Simulation summary

compound & functional & remark & result \\
\hline
cubic LaZn(110)/fcc Cu(100) junction, coincidence cell 2 & r²SCAN+rVV10 & - & work of separation 2.53 J/m²; shortest distance across 2.46 Å; contact potential -1.45 eV \\
Pm-3m ScPd3(111) on P63/mmc V2GaC(0001) & r²SCAN+rVV10 & - & work of separation 4.51 J/m²; shortest distance across 2.67 Å; contact potential -0.430 eV \\
rhombohedral In$_{6}$WO$_{12}$(11-20)/tetragonal Cs$_{2}$HgO$_{2}$(101) junction, coincidence cell 2 & r²SCAN+rVV10 & - & work of separation 1.22 J/m²; shortest distance across 2.10 Å; interface dipole 2.65 eV \\
I-42d CuInS2(103) on I-42d CuGaSe2(103), fit 3 & r²SCAN+rVV10 & - & work of separation 1.69 J/m²; shortest distance across 2.25 Å; interface dipole 0.27 eV \\
Amm2 KNbO3(010) on F-43m GaAs(110) & r²SCAN+rVV10 & - & work of separation 0.906 J/m²; shortest distance across 1.98 Å; interface dipole -1.08 eV \\
trigonal CaMg$_{2}$As$_{2}$(10-11)/tetragonal Ba$_{2}$CaWO$_{6}$(001) junction & r²SCAN+rVV10 & - & work of separation 1.10 J/m²; shortest distance across 1.95 Å; interface dipole 1.93 eV \\
NaCl-type GdSb(100)/orthorhombic Sr$_{2}$Nb$_{2}$O$_{7}$(010) junction & r²SCAN+rVV10 & this method failed a lab check: work of separation & work of separation 0.55 J/m² \\
P2/c InTaO4(010) on R-3m Bi2Se3(0001) & r²SCAN+rVV10 & - & work of separation 0.36 J/m²; shortest distance across 2.96 Å; interface dipole 0.37 eV \\
hexagonal Nb$_{2}$AlC(0001)/tetragonal BaWO$_{4}$(101) junction & r²SCAN+rVV10 & this method failed a lab check: work of separation & work of separation 1.05 J/m² \\
hexagonal LaCu$_{2}$(0001)/cubic LuPd(111) junction & r²SCAN+rVV10 & - & work of separation 2.68 J/m²; shortest distance across 2.51 Å; contact potential 0.371 eV \\
tetragonal Sr$_{4}$P$_{2}$O(001)/C-type Lu$_{2}$O$_{3}$(100) junction & r²SCAN+rVV10 & - & work of separation 1.72 J/m²; shortest distance across 2.36 Å; interface dipole 1.34 eV \\
P6/mmm SrPd5(10-10) on I-4 ZnAl2Se4(100) & r²SCAN+rVV10 & this method failed a lab check: work of separation & work of separation 1.63 J/m² \\